Simulation summary

compound & space group & case & method & remark & result \\
\hline
delafossite copper scandium oxide & R$\bar{3}$m, no. 166 & Cu on the Sc site (Cu$_{Sc}$) & hybrid DFT (HSE06) & further charges may be stable & transition level ε(-1/-2) measured from the VBM 2.26 eV; transition level ε(-1/-2) measured down from the CBM 1.34 eV \\
CaF$_{2}$ (calcium difluoride) & Fm$\bar{3}$m, no. 225 & vacancy–vacancy defect pair (V$_{F}$–V$_{F}$) & DFT (r2SCAN) & - & transition level ε(+2/+1) measured from the VBM 5.29 eV; transition level ε(+1/0) measured from the VBM 6.41 eV; transition level ε(0/-1) measured from the VBM 7.39 eV \\
2H-SnS2 & - & Er on Sn's site & hybrid DFT (HSE06) & further charges may be stable; 4f levels left out & transition level ε(+1/-1) measured from the VBM 0.39 eV; transition level ε(+1/-1) measured down from the CBM 1.93 eV \\
HgBeTe2 (mercury beryllium telluride) & I-42d & N replacing Te & hybrid DFT (HSE06) & further charges may be stable & transition level ε(+1/-1) measured from the VBM 0.03 eV; transition level ε(+1/-1) measured down from the CBM 1.88 eV \\
CaCrO$_{4}$ (calcium chromate(VI)) & I4$_{1}$/amd, no. 141 & C-on-O substitution (C$_{O}$) & r2SCAN with HSE06 band edges & further charges may be stable & transition level ε(+2/+1) measured from the VBM 1.78 eV; transition level ε(+2/+1) measured down from the CBM 1.91 eV \\
Cd2Sn2SbP3 & C2 & Sn on Cd's site & hybrid DFT (HSE06) & further charges may be stable & transition level ε(+2/+1) measured from the VBM 0.77 eV; transition level ε(+2/+1) measured down from the CBM 0.03 eV; transition level ε(+1/0) measured from the VBM 0.80 eV; transition level ε(+1/0) measured down from the CBM 0.00 eV \\
InGaZnO$_{4}$ (indium gallium zinc oxide) & P2/m, no. 10 & Mg–N defect pair (Mg$_{Zn}$–N$_{O}$), alloy with ordered site occupancy & PBE0 & - & transition level ε(0/-1) measured from the VBM 2.43 eV \\
C & Fd-3m & Si on C's site next to Sn on C's site & hybrid DFT (HSE06) & Si_C–Sn_C(-2) may not be converged & transition level ε(0/-2) measured from the VBM 4.56 eV; transition level ε(0/-2) measured down from the CBM 0.74 eV \\
YCuTe$_{2}$ & P3m1, no. 156 & Y self-interstitial (Y$_{i}$) & r2SCAN+rVV10 with HSE06 band edges & further charges may be stable & transition level ε(+3/+2) measured from the VBM 0.32 eV; transition level ε(+3/+2) measured down from the CBM 0.81 eV \\
beta-antimony dioxide & - & F-on-O substitution (F$_{O}$), 8f site at (0.19, 0.45, 0.68) & DD-RSH-CAM & - & transition level ε(+1/-1) measured from the VBM 3.41 eV; transition level ε(+1/-1) measured down from the CBM 0.83 eV \\
α-quartz SiO2 & P3221 & Al on Si's site next to Mg on Si's site & hybrid DFT (HSE06) & Al_Si–Mg_Si(-3) may not be converged & transition level ε(-2/-3) measured from the VBM 4.92 eV; transition level ε(-2/-3) measured down from the CBM 2.86 eV \\
Si2Se3S & Cm & F on Se's site, site 2a at 0.12 0 0.35 & r2SCAN+rVV10 with HSE06 band edges & - & transition level ε(+1/0) measured from the VBM 1.04 eV; transition level ε(+1/0) measured down from the CBM 1.85 eV; transition level ε(0/-1) measured from the VBM 1.97 eV; transition level ε(0/-1) measured down from the CBM 0.92 eV \\
Li$_{3}$DySb$_{2}$ & P$\bar{3}$m1, no. 164 & Li self-interstitial (Li$_{i}$) & hybrid DFT (HSE06) & 4f levels left out & transition level ε(+1/0) measured from the VBM 0.12 eV; transition level ε(+1/0) measured down from the CBM 0.00 eV \\
Ba$_{3}$Hf$_{2}$O$_{7}$ & I4/mmm, no. 139 & Hf on the Ba site (Hf$_{Ba}$), at (0, 0, 0.19) on a 4e lattice site & DD-RSH-CAM & further charges may be stable & transition level ε(+2/+1) measured from the VBM 5.16 eV; transition level ε(+2/+1) measured down from the CBM 1.25 eV; transition level ε(+1/0) measured from the VBM 5.29 eV; transition level ε(+1/0) measured down from the CBM 1.12 eV \\
BaGa$_{2}$Se$_{4}$ & Cccm, no. 66 & Se self-interstitial (Se$_{i}$) & r2SCAN+rVV10 with HSE06 band edges & - & transition level ε(+2/0) measured from the VBM 0.91 eV; transition level ε(+2/0) measured down from the CBM 1.90 eV; transition level ε(0/-1) measured from the VBM 2.48 eV; transition level ε(0/-1) measured down from the CBM 0.33 eV \\
HgZnTe2 & P-4m2 & Li on Zn's site & DD-RSH-CAM & - & transition level ε(0/-1) measured from the VBM 0.02 eV; transition level ε(0/-1) measured down from the CBM 1.24 eV \\
K2(OH)Br & P21/m & Br vacancy & hybrid DFT (HSE06) & - & transition level ε(+1/0) measured from the VBM 4.09 eV; transition level ε(+1/0) measured down from the CBM 1.08 eV \\
CdMoTeO$_{6}$ (cadmium telluromolybdate) & P$\bar{4}$2$_{1}$m, no. 113 & O monovacancy (V$_{O}$), at (0.18, 0.68, 0.43) on a 4e lattice site & r2SCAN+rVV10 with HSE06 band edges & - & transition level ε(+2/+1) measured from the VBM 2.57 eV; transition level ε(+2/+1) measured down from the CBM 1.75 eV \\
Ag2Al2SeS3 & C2 & S on Al's site & hybrid DFT (HSE06) & - & transition level ε(-1/-2) measured from the VBM 2.30 eV; transition level ε(-1/-2) measured down from the CBM 0.62 eV; transition level ε(-2/-3) measured from the VBM 2.36 eV; transition level ε(-2/-3) measured down from the CBM 0.56 eV \\
foordite tin niobate & - & N-on-O substitution (N$_{O}$), 8f site at (0.22, 0.06, 0.35) & r2SCAN with HSE06 band edges & further charges may be stable & transition level ε(0/-1) measured from the VBM 0.44 eV \\
MgCd2ZnSe4 & I-4 & Li on Cd's site, site 2c at 0 0.5 0.25 & r2SCAN+rVV10 with HSE06 band edges & further charges may be stable & transition level ε(0/-1) measured from the VBM 0.38 eV; transition level ε(0/-1) measured down from the CBM 1.84 eV \\
diamond cubic Si & Fd-3m & Bi on Si's site next to Bi on Si's site & DFT (r2SCAN) & - & transition level ε(+2/+1) measured from the VBM 0.48 eV; transition level ε(+1/0) measured from the VBM 0.63 eV \\
B-Ta2O5 & C2/c & interstitial N & r2SCAN with HSE06 band edges & - & transition level ε(0/-1) measured from the VBM 2.92 eV; transition level ε(0/-1) measured down from the CBM 1.77 eV; transition level ε(-1/-3) measured from the VBM 3.58 eV; transition level ε(-1/-3) measured down from the CBM 1.11 eV \\
KCuS & Pnma, no. 62 & Zn-on-Cu substitution (Zn$_{Cu}$) & r2SCAN+rVV10 with HSE06 band edges & - & transition level ε(+1/0) measured from the VBM 1.95 eV; transition level ε(+1/0) measured down from the CBM 1.00 eV; transition level ε(0/-1) measured from the VBM 2.47 eV; transition level ε(0/-1) measured down from the CBM 0.47 eV \\
WS$_{2}$ (tungsten(IV) sulfide) & P$\bar{6}$m2, no. 187 & Ta-on-W substitution (Ta$_{W}$), site at 0 0 0, multiplicity 1, Wyckoff letter a & r2SCAN+rVV10 with HSE06 band edges & further charges may be stable & transition level ε(0/-1) measured from the VBM 0.12 eV; transition level ε(0/-1) measured down from the CBM 1.56 eV \\
beta-divanadium pentoxide & - & Fe-on-vanadium substitution (Fe$_{V}$), at (0.2, 0.25, 0.4) on a 2e lattice site & r2SCAN+rVV10 with HSE06 band edges & further charges may be stable & transition level ε(+1/0) measured from the VBM 0.76 eV; transition level ε(+1/0) measured down from the CBM 2.14 eV; transition level ε(0/-1) measured from the VBM 1.80 eV; transition level ε(0/-1) measured down from the CBM 1.09 eV; transition level ε(-1/-2) measured from the VBM 2.69 eV; transition level ε(-1/-2) measured down from the CBM 0.21 eV \\
Ta$_{2}$O$_{3}$(TeO$_{3}$)$_{2}$ & P2$_{1}$/c, no. 14 & vanadium-on-Ta substitution, at (0.37, 0.0, 0.6) on a 4e lattice site & r2SCAN with HSE06 band edges & - & transition level ε(+1/0) measured from the VBM 0.97 eV; transition level ε(+1/0) measured down from the CBM 3.71 eV; transition level ε(0/-1) measured from the VBM 2.81 eV; transition level ε(0/-1) measured down from the CBM 1.86 eV \\
BaSbO$_{2}$F & Cmcm, no. 63 & F monovacancy (V$_{F}$) & r2SCAN with HSE06 band edges & further charges may be stable & transition level ε(+1/0) measured from the VBM 2.89 eV; transition level ε(+1/0) measured down from the CBM 1.12 eV \\
HgCdTeSe & R3m & interstitial H & hybrid DFT (HSE06) & - & transition level ε(+1/0) measured from the VBM 0.40 eV; transition level ε(+1/0) measured down from the CBM 0.00 eV \\
La3ZnAlS7 (lanthanum zinc aluminum sulfide) & P6_3 & Al-site vacancy & r2SCAN with HSE06 band edges & further charges may be stable & transition level ε(-1/-3) measured from the VBM 1.67 eV; transition level ε(-1/-3) measured down from the CBM 1.64 eV \\
BeZnSn2As4 & I-4 & Al on Sn's site, site 2d at 0 0.5 0.75 & hybrid DFT (HSE06) & - & transition level ε(0/-1) measured from the VBM 0.03 eV; transition level ε(0/-1) measured down from the CBM 1.12 eV \\
Na5Hf2F13 & C2/m & interstitial F & DD-RSH-CAM & further charges may be stable & transition level ε(+1/0) measured from the VBM 2.35 eV; transition level ε(+1/0) measured down from the CBM 11.20 eV; transition level ε(0/-1) measured from the VBM 5.30 eV; transition level ε(0/-1) measured down from the CBM 8.25 eV \\